Simulation summary

AlBiSeCl4 (#82) was studied in r2SCAN+rVV10, where its cell volume V equals 1587 Å³ and its number of formula units Z equals 8.
Ag3AsSe4 (#31) was studied in PET-MAD-S 1.6 (machine-learned potential), where its cell volume V (16 atoms) equals 402.8 Å³.